Computed values

Calculations on trigonal YMnInBr6 (space group P-31c) with HSE06 yield a max. abs. magnetic moment per Mn atom (within atomic spheres) of 4.57 μB.

Calculations on ZrTaVO6 (space group P42nm) with HSE06 yield a max. abs. magnetic moment per V atom (within atomic spheres) of 1.56 μB.

With HSE06, we obtain for monoclinic CsNiPdF6 (space group C2) a max. abs. magnetic moment per Ni atom (within atomic spheres) of 1.75 μB, a max. abs. magnetic moment per Pd atom (within atomic spheres) of 0.62 μB and a max. abs. magnetic moment per F atom (within atomic spheres) of 0.15 μB.

With HSE06, we obtain for triclinic C15H13NiS4 (space group P-1) a max. abs. magnetic moment per Ni atom (within atomic spheres) of 0.61 μB.

With HSE06, we obtain for triclinic Na2Cu2Si4O11 (space group P-1) a max. abs. magnetic moment per Cu atom (within atomic spheres) of 0.77 μB.

Calculations on monoclinic AcAg2F6 (space group C2/m) with HSE06 yield a max. abs. magnetic moment per Ag atom (within atomic spheres) of 0.34 μB.

Calculations on MnIn2SnO6 (space group R-3) with HSE06 yield a max. abs. magnetic moment per Mn atom (within atomic spheres) of 4.30 μB.

Calculations on Ca3EuV4O12 (space group Pm) with HSE06 yield a max. abs. magnetic moment per Eu atom (within atomic spheres) of 6.21 μB and a max. abs. magnetic moment per V atom (within atomic spheres) of 0.94 μB.

Calculations on orthorhombic CrPO4 (space group Pnma) with HSE06 yield a max. abs. magnetic moment per Cr atom (within atomic spheres) of 2.42 μB. As measured, CrPO4 (β, CrVO4 type, Cmcm) has an ordered moment of 2.5 μB (for Cr, neutron diffraction).

Calculations on triclinic Li4FeW2SbO12 (space group P1) with HSE06 yield a max. abs. magnetic moment per Fe atom (within atomic spheres) of 4.00 μB.

Calculations on Sr2ZnReO6 (space group I4/m) with HSE06 yield a max. abs. magnetic moment per Re atom (within atomic spheres) of 0.44 μB.

With HSE06, we obtain for BaNiF5 (space group Immm) a max. abs. magnetic moment per Ni atom (within atomic spheres) of 0.86 μB.

With HSE06, we obtain for rhombohedral Ni3Pd3S8 (space group R-3m) a max. abs. magnetic moment per Ni atom (within atomic spheres) of 0.98 μB, a max. abs. magnetic moment per Pd atom (within atomic spheres) of 0.49 μB and a max. abs. magnetic moment per S atom (within atomic spheres) of 0.15 μB.

Calculations on CeBi2O4Br (space group P4/mmm) with HSE06 yield a max. abs. magnetic moment per Ce atom (within atomic spheres) of 0.93 μB.

With HSE06, we obtain for monoclinic CaCr2F10 (space group C2) a max. abs. magnetic moment per Cr atom (within atomic spheres) of 1.57 μB.

With HSE06, we obtain for orthorhombic Sr3AcMn2O8 (space group Amm2) a max. abs. magnetic moment per Mn atom (within atomic spheres) of 3.11 μB.